[HSE06] HfZn3Ga3 (R-3m), -1.5% biaxial strain in the (0001) plane, other dimensions held: density of states within about 0.2 eV of the Fermi energy = 0.212 states/eV per atom, strain-induced change in total energy = 6.155 meV per atom, mean in-plane stress (negative in compression) = -3.813 GPa
[LDA] tetragonal Au1 Ga6 La1 (P4/mmm), +1% (100) biaxial strain: density of states within about 0.2 eV of the Fermi energy = 0.278 states/eV per atom